DFT results

| Crystal | Symmetry | Method | Remark | Result |
|---|---|---|---|---|
| tetragonal PbTeO3 (lead tellurite) | P41, tetragonal | DFT (r2SCAN) | - | unit cell volume 345.0 Å³; number of formula units Z 4 |
| tetragonal LiTlTe2 | I-42d, tetragonal | r2SCAN+rVV10 | - | conventional cell volume 537.8 Å³; number of atoms in the cell 16; volume per atom 33.61 Å³ |
| monoclinic Ag5IF4 | C2/m, monoclinic | DFT (r2SCAN) | - | cell volume V 331.0 Å³; number of formula units Z 2 |
| orthorhombic Rh4AuMg3 | Cmmm, orthorhombic | DFT (r2SCAN) | - | unit-cell volume 239.2 Å³; number of formula units Z 2 |
| rhombohedral Li3Ce3PuSe8 | R-3m, rhombohedral | r2SCAN+rVV10 | - | unit cell volume (hexagonal axes, Z = 3) 1173 Å³; volume per atom 26.07 Å³ |
| monoclinic ordered Hf0.4Zr0.2Ti0.4S2 | C2, monoclinic | MACE-MPA-0+D3(BJ) (machine-learned potential) | - | unit-cell volume (30 atoms) 618.9 Å³; volume per atom 20.63 Å³ |
| orthorhombic HfZr5Au2Ag | Fmm2, orthorhombic | DFT (PBEsol) | - | unit cell volume 733.9 Å³; number of atoms in the cell 36; volume per atom 20.39 Å³ |
| monoclinic ordered In0.25Sc0.25Al0.5N | Pm, monoclinic | DFT (PBE) | - | cell volume (8 atoms) 101.8 Å³; volume per atom 12.73 Å³ |
| orthorhombic Co5Al6 | Immm, orthorhombic | DFT (r2SCAN) | - | unit cell volume 266.8 Å³; number of formula units Z 2 |
| monoclinic ordered MgGe0.5Si0.5N2 | Pc, monoclinic | DFT (PBEsol) | - | unit cell volume (16 atoms) 179.4 Å³ |
| monoclinic Se8S | C2, monoclinic | r2SCAN+rVV10 | - | cell volume (18 atoms) 478.8 Å³ |
| tetragonal MgGeO3 (magnesium metagermanate) | P4mm, tetragonal | DFT (LDA) | - | conventional cell volume 54.55 Å³; number of atoms in the cell 5 |
| monoclinic ordered Zr0.75Ti0.25GeO3 | Pm, monoclinic | DFT (r2SCAN) | - | cell volume (20 atoms) 276.6 Å³ |
| cubic HfZr3Se8 | P-43m, cubic | DFT (LDA) | - | volume of the conventional unit cell 272.6 Å³; number of formula units Z 1; volume per atom 22.72 Å³ |
| monoclinic InGaAs2 | Cm, monoclinic | DFT (r2SCAN) | - | cell volume V 614.1 Å³; number of formula units Z 6 |
| monoclinic La2SbSe | C2/m, monoclinic | HISS | - | unit cell volume (Z = 2) 252.0 Å³ |
| tetragonal Ca2Si8PoO20 | I422, tetragonal | DFT (r2SCAN) | - | cell volume V (Z = 2) 812.8 Å³ |
| cubic CoAl2O4 (cobalt aluminum oxide) | Fd-3m, cubic | rigid-ion Morse (force field) | not the ground state | volume of the conventional unit cell 524.5 Å³; number of formula units Z 8 |
| normal spinel magnesium orthotitanate | Fd-3m, cubic | DFT (PBE) | - | cell volume (56 atoms) 605.6 Å³; volume per atom 10.81 Å³ |
| cubic NiNpF6 | Fm-3m, cubic | r2SCAN+U | - | cell volume V (32 atoms) 578.2 Å³; volume per atom 18.07 Å³ |
| monoclinic Ga3Sb2As | Cm, monoclinic | DFT (PBEsol) | - | unit cell volume 317.8 Å³; number of formula units Z 2 |
| tetragonal Sc2AgCu2 | I4/mmm, tetragonal | MACE-MPA-0 (machine-learned potential) | - | unit cell volume (Z = 2) 173.8 Å³ |
| tetragonal Al2ScPd3 | P4/mmm, tetragonal | DFT (r2SCAN) | - | cell volume 92.14 Å³; number of atoms in the cell 6; volume per atom 15.36 Å³ |
| orthorhombic Fe2Co3Ni3 | Pmmm, orthorhombic | DFT (PBE) | - | volume of the unit cell 88.75 Å³; number of atoms in the cell 8; volume per atom 11.09 Å³ |